Simulation summary

* Sr2CoO2Cl2 (I4/mmm), at 600 K: r2SCAN+U median speed of heat-carrying phonons along the lowest-κ direction 1.6 km/s, τ_median of heat carriers along the axis of smallest κ 4.0 ps